* SnPd14Mg in P4/mmm: r2SCAN unscreened plasma energy of free electrons 4.40 eV, least unscreened plasma energy over polarisations 3.91 eV, plasmonic quality −ε1/ε2 at 633 nm 0.67, sunlight absorbed by an opaque piece 30 %, daylight through a 10 nm film 25 %, width of hyperbolic range 0.00 eV
* MgRh6GeAs3 in P-6m2: r2SCAN unscreened plasma energy of free electrons 2.97 eV, least unscreened plasma energy over polarisations 2.91 eV, lowest plasmon 20.16 eV, sunlight absorbed by an opaque piece 47 %, daylight through a 10 nm film 25 %, width of hyperbolic range 0.00 eV
* V4GeC2 in R-3m: r2SCAN unscreened plasma energy of free electrons 3.43 eV, least unscreened plasma energy over polarisations 3.03 eV, lowest plasmon 19.69 eV, plasmonic quality −ε1/ε2 at 633 nm 0.04, sunlight absorbed by an opaque piece 42 %, daylight through a 10 nm film 19 %
* Zn3PtSr4 in Pmm2: r2SCAN unscreened plasma energy of free electrons 3.45 eV, least unscreened plasma energy over polarisations 2.27 eV, lowest plasmon 7.09 eV, plasmonic quality −ε1/ε2 at 633 nm 0.84, sunlight absorbed by an opaque piece 36 %, daylight through a 10 nm film 47 %
* InZn3Ir2Ca2 in Cm: r2SCAN unscreened plasma energy of free electrons 3.80 eV, least unscreened plasma energy over polarisations 2.54 eV, lowest plasmon 12.91 eV, plasmonic quality −ε1/ε2 at 633 nm 0.54, sunlight absorbed by an opaque piece 38 %, daylight through a 10 nm film 25 %
* ZnPdNiZr in F-43m: r2SCAN unscreened plasma energy of free electrons 4.97 eV, lowest plasmon 8.70 eV, sunlight absorbed by an opaque piece 41 %, daylight through a 10 nm film 30 %, mean interband ε2 from 800 to 2500 nm 33
* Ga2ZnAu4 in R-3m: r2SCAN unscreened plasma energy of free electrons 7.86 eV, least unscreened plasma energy over polarisations 7.42 eV, lowest plasmon 11.10 eV, plasmonic quality −ε1/ε2 at 633 nm 0.85, sunlight absorbed by an opaque piece 21 %, daylight through a 10 nm film 23 %
* Bi4Ca3 in Cmcm: r²SCAN+rVV10 unscreened plasma energy of free electrons 2.03 eV, least unscreened plasma energy over polarisations 1.45 eV, lowest plasmon 13.02 eV, sunlight absorbed by an opaque piece 49 %, daylight through a 10 nm film 26 %, width of hyperbolic range 0.28 eV
* ZrTaRu2 in Fm-3m: r2SCAN unscreened plasma energy of free electrons 5.26 eV, lowest plasmon 15.01 eV, sunlight absorbed by an opaque piece 44 %, daylight through a 10 nm film 19 %, mean interband ε2 from 800 to 2500 nm 26
* NiCuO2 in P6_3/mmc: r²SCAN+U unscreened plasma energy of free electrons 3.09 eV, least unscreened plasma energy over polarisations 2.80 eV, lowest plasmon 1.45 eV, width of clear window above plasmon 0.00 eV, plasmonic quality −ε1/ε2 at 633 nm 0.08, sunlight absorbed by an opaque piece 62 %
* GaGe2Si in I-42d: r2SCAN unscreened plasma energy of free electrons 4.70 eV, least unscreened plasma energy over polarisations 4.53 eV, lowest plasmon 15.96 eV, sunlight absorbed by an opaque piece 50 %, daylight through a 10 nm film 70 %, width of hyperbolic range 0.00 eV
* SnNi15Hf4 in P4/mmm: r2SCAN unscreened plasma energy of free electrons 2.12 eV, least unscreened plasma energy over polarisations 1.50 eV, lowest plasmon 15.76 eV, sunlight absorbed by an opaque piece 40 %, daylight through a 10 nm film 13 %, width of hyperbolic range 0.00 eV
* PaNiCaS4 in P2_1/m: r2SCAN unscreened plasma energy of free electrons 2.02 eV, least unscreened plasma energy over polarisations 0.23 eV, lowest plasmon 18.43 eV, sunlight absorbed by an opaque piece 64 %, daylight through a 10 nm film 48 %, width of hyperbolic range 0.29 eV
* Zn6Ni6La in Immm: r2SCAN unscreened plasma energy of free electrons 3.59 eV, least unscreened plasma energy over polarisations 2.58 eV, lowest plasmon 13.33 eV, plasmonic quality −ε1/ε2 at 633 nm 0.58, sunlight absorbed by an opaque piece 34 %, daylight through a 10 nm film 26 %
* Co2CaB2 in Fddd: r2SCAN unscreened plasma energy of free electrons 2.08 eV, least unscreened plasma energy over polarisations 1.64 eV, lowest plasmon 13.07 eV, plasmonic quality −ε1/ε2 at 633 nm 0.04, sunlight absorbed by an opaque piece 47 %, daylight through a 10 nm film 28 %
* TaCoTe5 in Cmcm: r²SCAN+rVV10 unscreened plasma energy of free electrons 2.86 eV, least unscreened plasma energy over polarisations 1.91 eV, lowest plasmon 18.50 eV, sunlight absorbed by an opaque piece 54 %, daylight through a 10 nm film 34 %, width of hyperbolic range 0.00 eV
* BaPd5As2 in Immm: r2SCAN unscreened plasma energy of free electrons 3.16 eV, least unscreened plasma energy over polarisations 2.55 eV, sunlight absorbed by an opaque piece 48 %, daylight through a 10 nm film 33 %, mean interband ε2 from 800 to 2500 nm 25
* In4PdRhSr2 in Amm2: r2SCAN unscreened plasma energy of free electrons 4.29 eV, least unscreened plasma energy over polarisations 3.73 eV, lowest plasmon 11.27 eV, plasmonic quality −ε1/ε2 at 633 nm 0.12, sunlight absorbed by an opaque piece 41 %, daylight through a 10 nm film 32 %
* GaZn6Ir2 in C2/m: r2SCAN unscreened plasma energy of free electrons 5.58 eV, least unscreened plasma energy over polarisations 4.73 eV, lowest plasmon 15.80 eV, sunlight absorbed by an opaque piece 41 %, daylight through a 10 nm film 25 %, width of hyperbolic range 0.00 eV
* HfTa2Nb2 in R-3m: r2SCAN unscreened plasma energy of free electrons 5.29 eV, least unscreened plasma energy over polarisations 4.92 eV, lowest plasmon 19.98 eV, plasmonic quality −ε1/ε2 at 633 nm 0.72, sunlight absorbed by an opaque piece 32 %, daylight through a 10 nm film 38 %
* InIr4Y5 in P4/mmm: r2SCAN unscreened plasma energy of free electrons 3.96 eV, lowest plasmon 11.38 eV, plasmonic quality −ε1/ε2 at 633 nm 0.44, sunlight absorbed by an opaque piece 39 %, daylight through a 10 nm film 39 %, width of hyperbolic range 0.00 eV
* SnAu5 in P-1: r2SCAN unscreened plasma energy of free electrons 7.18 eV, least unscreened plasma energy over polarisations 6.45 eV, plasmonic quality −ε1/ε2 at 633 nm 1.4, sunlight absorbed by an opaque piece 24 %, daylight through a 10 nm film 32 %, width of hyperbolic range 0.00 eV
* Ag3Mg9Ca in C2/m: r2SCAN unscreened plasma energy of free electrons 5.14 eV, least unscreened plasma energy over polarisations 5.02 eV, lowest plasmon 9.52 eV, plasmonic quality −ε1/ε2 at 633 nm 1.5, sunlight absorbed by an opaque piece 19 %, daylight through a 10 nm film 30 %
* Ni3Cu2Se8 in C2/m: r2SCAN unscreened plasma energy of free electrons 2.87 eV, least unscreened plasma energy over polarisations 2.29 eV, lowest plasmon 20.02 eV, plasmonic quality −ε1/ε2 at 633 nm 0.27, sunlight absorbed by an opaque piece 41 %, daylight through a 10 nm film 27 %
* AlNbY in P4/nmm: r2SCAN unscreened plasma energy of free electrons 3.59 eV, least unscreened plasma energy over polarisations 2.00 eV, lowest plasmon 6.70 eV, sunlight absorbed by an opaque piece 44 %, daylight through a 10 nm film 27 %, width of hyperbolic range 0.00 eV
* TaTi4N4 in I4/m: r2SCAN unscreened plasma energy of free electrons 3.45 eV, least unscreened plasma energy over polarisations 2.83 eV, lowest plasmon 15.93 eV, plasmonic quality −ε1/ε2 at 633 nm 0.36, sunlight absorbed by an opaque piece 37 %, daylight through a 10 nm film 20 %
* Ga3AuPd2Mg3 in P-62m: r2SCAN unscreened plasma energy of free electrons 5.41 eV, least unscreened plasma energy over polarisations 4.94 eV, lowest plasmon 14.06 eV, plasmonic quality −ε1/ε2 at 633 nm 1.3, sunlight absorbed by an opaque piece 28 %, daylight through a 10 nm film 30 %
* In4Pd2Y3 in P-6: r2SCAN unscreened plasma energy of free electrons 3.10 eV, least unscreened plasma energy over polarisations 1.83 eV, lowest plasmon 12.72 eV, sunlight absorbed by an opaque piece 44 %, daylight through a 10 nm film 22 %, width of hyperbolic range 0.14 eV
* LaMg11Pd in C2/m: r2SCAN unscreened plasma energy of free electrons 3.92 eV, least unscreened plasma energy over polarisations 3.40 eV, lowest plasmon 11.10 eV, plasmonic quality −ε1/ε2 at 633 nm 1.1, sunlight absorbed by an opaque piece 26 %, daylight through a 10 nm film 26 %
* InCa4GeN2 in Amm2: r2SCAN unscreened plasma energy of free electrons 2.99 eV, least unscreened plasma energy over polarisations 0.36 eV, lowest plasmon 11.10 eV, sunlight absorbed by an opaque piece 53 %, daylight through a 10 nm film 47 %, width of hyperbolic range 1.64 eV
* La3NiGa8Al2 in Pmmm: r2SCAN unscreened plasma energy of free electrons 3.25 eV, least unscreened plasma energy over polarisations 1.92 eV, lowest plasmon 13.95 eV, sunlight absorbed by an opaque piece 44 %, daylight through a 10 nm film 20 %, width of hyperbolic range 0.00 eV
* YCoGa4 in Pmma: r2SCAN unscreened plasma energy of free electrons 2.44 eV, least unscreened plasma energy over polarisations 2.33 eV, lowest plasmon 14.58 eV, sunlight absorbed by an opaque piece 42 %, daylight through a 10 nm film 16 %, width of hyperbolic range 0.00 eV